Crystal; Space group; Case; Theory; Remark; Result
Sc3Pd4Sn4; Immm; -; r2SCAN meta-GGA; -; formation energy from the elements -0.72 eV/atom
HoBe₃As₃; R3̄; -; r2SCAN meta-GGA; 4f levels left out; "energy above hull (E_hull) 0.0 meV/atom; volumetric mass density 5.58 g/cm³"
monolayer In2Se3-tet stacked on monolayer PbBi₂Te₄; -; -; r²SCAN+rVV10; -; "adhesion energy 12.58 meV Å⁻²; interlayer spacing 3.584 Å"
CaPdAl; Pnma; -; r2SCAN meta-GGA; -; "intraband plasma frequency 4.18 eV; root-mean-square Fermi velocity 5.69 ×10⁵ m/s; product of electrical resistivity ρ and carrier mean free path λ 16.9 ×10⁻¹⁶ Ω m²; minimum plasma frequency 2.65 eV; largest principal plasma frequency 5.36 eV; best-axis ρλ 10.2 ×10⁻¹⁶ Ω m²"
MgMnRhCu; I4̄m2; -; r2SCAN meta-GGA; -; magnetic moment per atom 0.00 μB/atom
(100) Pd₄Au₂Cu₅ surface; C2/m; 6.4 Å thick film; r2SCAN meta-GGA; -; work function φ 4.76 eV
ordered Mg₀.₅Zn₀.₅O; P3m1; -; r2SCAN meta-GGA; -; "square of the largest thickness-shear coupling factor k 21.7 %; maximum effective transverse piezoelectric coefficient e_31,f 1.47 C m⁻²; (e_31,f²/ε)_max 27.1 GPa"
RuIrF6; P312; -; r2SCAN meta-GGA; -; "single-crystal elastic constant C11 147 GPa; single-crystal elastic constant C12 84.8 GPa; single-crystal elastic constant C13 103 GPa; single-crystal elastic constant C33 154 GPa; single-crystal elastic constant C44 67.1 GPa; single-crystal elastic constant C15 -4.8 GPa"
Zr₄PtCu; I422; (100)-plane biaxial strain: -1%; r2SCAN meta-GGA; -; "c 5.232 Å; volumetric mass density 8.844 g/cm³; average nearest-neighbor distance 2.753 Å; shortest Cu–neighbor distance in the first coordination shell 2.616 Å; maximum distance from Cu to its first-shell neighbors 2.854 Å; (100) out-of-plane strain 1.278 %"
NaRb2TlI6; R-3; -; r2SCAN meta-GGA; -; lowest optical phonon frequency at Γ (imaginary shown as negative) 15.44 1/cm
ZrNiSi; Pnma; hole carriers; r²SCAN+SOC; The undoped crystal's own electrons and holes change the coefficient by 10 μV/K or more up to 10²¹ per cm³ at 300 K, up to 10²¹ at 600 K and up to 10²¹ at 900 K, and the second set's often at heavier doping and lower temperature too. Those values, of which some even have their sign reversed, hang on the overlap, and on giving electrons and holes the same relaxation time. HSE06 gives these bands no gap; "highest power factor normalised by the relaxation time at 300 K 2.9 ×10¹⁰ W/(m K² s); highest power factor normalised by the relaxation time at 600 K 0.82 ×10¹⁰ W/(m K² s)"
Bi₂AsSe; R3̄m; -; r²SCAN, intrinsic part, bands filled at 300 K; -; "collinear spin Hall conductivity from r2SCAN with spins parallel to the spin current 46 ħ/e S/cm; r2SCAN SHC 278 ħ/e S/cm"
junction between In₀.₁₈₇₅Ga₀.₈₁₂₅As₀.₃₁₂₅Sb₀.₆₈₇₅ and indium arsenide, strained to InAs (110); -; -; HSE06+SOC; -; "barrier height for electrons going from the first layer to the second layer -0.497 eV; barrier height for holes going from the first layer to the second layer 0.494 eV; calculated band gap E_g of the first layer 0.303 eV; calculated band gap E_g of the second layer 0.300 eV"
farringtonite Mg₃(PO₄)₂; P2₁/c; for T = 300 K; r2SCAN meta-GGA; -; "cutoff frequency for 50% of the phonon heat transport in 100 nm grains 104 1/cm; cutoff frequency for 90% of the phonon heat transport in 100 nm grains 220 1/cm"
TaMoSi₃C₅; R3m; -; PBEsol+DMFT; -; "maximum PM-phase persistent d-shell moment 0.136 μ_B; max. d-shell μ_inst 1.746 μ_B; mass enhancement m*/m 1.043"
α-Al2O3; R-3c; Na on Al's site; r²SCAN with HSE06 band edges; further charges may be stable; "0–0 transition energy for electron capture starting from charge state -1 5.57 eV; lattice relaxation energy for electron capture by the -1 charge state 1.48 eV; mean phonon energy of the q → q − 1 electron-capture transition with q = -1 86 meV; lower-bound Huang-Rhys factor for capture of an electron by the defect with charge -1 17.3; classical electron capture barrier ΔE_b (initial charge -1) 2.83 eV; emission peak energy for radiative electron capture in charge state -1 4.09 eV"
2H-MoS2; P63/mmc; Mg on Mo's site, in the growth that favours it most; r²SCAN+rVV10 with HSE06 band edges; further charges may be stable; "formation energy E_f of the defect with charge +1 for a Fermi level at the top of the valence band 4.37 eV; formation energy E_f of the defect with charge 0 for a Fermi level at the top of the valence band 3.93 eV; formation energy E_f of the defect with charge -1 for a Fermi level at the top of the valence band 4.26 eV; formation energy E_f of the defect with charge -2 for a Fermi level at the top of the valence band 5.15 eV"
Cs₃HIF; P2₁/m; -; r²SCAN+rVV10; -; energy separation ΔE to the next valence band 0.00 eV
(001) SrCu₂(BO₃)₂ surface; I4̄2m; terminated by half a plane of Sr, with CuO beneath, from the bulk band edges; r2SCAN meta-GGA; -; conduction band minimum below the vacuum level 1.71 eV
ZrAu₄; Pnma; V_Zr⁰ center, in the zirconium-rich limit; r2SCAN meta-GGA; -; "unrelaxed defect formation energy 3.20 eV; change in total magnetic moment 0.0 μ_B"
SrBe2F6; C2/c; -; r2SCAN meta-GGA; -; "V_zz at the Sr nucleus 4.33 ×10²¹ V/m²; EFG asymmetry parameter η at the Sr site 0.44; Sr quadrupolar coupling constant C_Q (absolute value) 31.9 MHz; highest Sr NQR frequency 5.23 MHz; V_zz at the Be nucleus -0.31 ×10²¹ V/m²; EFG asymmetry parameter η at the Be site 0.56"
MgAg₇Zn₄; P1̄; -; r2SCAN meta-GGA; -; resistivity–mean free path product along the worst axis 14.0 ×10⁻¹⁶ Ω m²
IrRh₂Pt; I4̄m2; -; r²SCAN+SOC; -; "density of electronic states g(E) within roughly 0.2 eV on either side of the Fermi level 1.237 states/eV per atom; average electron speed at the Fermi level 3.879 10⁵ m/s"
kesterite Cu₂ZnGeTe₄; -; Ni_Zn center, in the growth environment that most promotes this defect; r²SCAN+rVV10 with HSE06 band edges; -; formation energy (E_F = E_g/2) 0.41 eV
GeO2; P3121; Sn migration by the interstitial mechanism, α-quartz, charge +2; HSE06 hybrid DFT; -; migration barrier E_m in the [0 0 1] direction 0.19 eV
Y2Rh3AuGe4; P-4m2; -; r2SCAN meta-GGA; -; "electron occupation of the 4s subshell per germanium atom 1.4; Ge 4s-band center vs. E_F (occupied states) -9.38 eV; electron occupation of the 4p subshell per germanium atom 2.9; Ge 4p-band center vs. E_F (occupied states) -3.67 eV"
Y₂FeIn; P4/mmm; -; r2SCAN meta-GGA; -; "unscreened Drude plasma frequency ħω_p 3.87 eV; minimum unscreened plasma energy over polarizations 3.00 eV; first (lowest) plasmon energy 12.53 eV; opaque-surface solar absorptance α_sol 48 %; visible transmittance T_vis at a film thickness of 10 nm 24 %; hyperbolic spectral bandwidth Δ(ħω) 0.00 eV"
Ag₃P₁₁; Cm; -; r2SCAN meta-GGA; -; "hole effective mass m_h* at 12° from [001] 0.24 m₀; hole mass 12° off the bc-plane normal 0.51 m₀; hole eff. mass (b direction) 0.68 m₀"
film of cobalt monosilicide (110) on yttrium orthoaluminate (100), coincidence cell 2; -; -; r²SCAN+rVV10; this method failed a lab check: work of separation; interfacial work of separation 1.32 J/m²
AsP; P21/m; -; r²SCAN+rVV10; -; resistivity–mean free path product along the worst axis 329 ×10⁻¹⁶ Ω m²
Cu₅ZnAl₄; P4/mmm; -; r2SCAN meta-GGA; -; "interband imaginary permittivity ε″ at 3 eV 14; interband imaginary permittivity ε″ at 5 eV 5.2"
MnFe₂Co₂; P3m1; Al_Co center (site 4 of 4), doped with 6.25% aluminum; DFT (PBEsol); doubtful; "density of electronic states g(E) within roughly 0.4 eV on either side of the Fermi level 1.296 states/eV per atom; spin polarization near the Fermi level 3.08 %"